Computed values

Q: What does DFT-r2SCAN give for Ni$_2$Pt$_6$Ga (No. 12)?
A: The elastic modulus c$_{44}$ is 105 GPa, the elastic modulus c$_{55}$ is 67.6 GPa, the elastic modulus c$_{66}$ is 100 GPa, the elastic modulus c$_{15}$ is 13.4 GPa, the elastic modulus c$_{25}$ is 5.1 GPa and the elastic modulus c$_{35}$ is -21.1 GPa.

Task: estimate the DFT-r2SCAN result for Ni$_2$Pd$_3$Cu (No. 123).
Answer: number of electrons in occupied 3d states per Ni atom 8.7, occupied Ni 3d band center relative to the Fermi level -2.01 eV, number of electrons in occupied 4d states per Pd atom 9.4, occupied Pd 4d band center relative to the Fermi level -3.10 eV, number of electrons in occupied 3d states per Cu atom 9.8 and occupied Cu 3d band center relative to the Fermi level -2.29 eV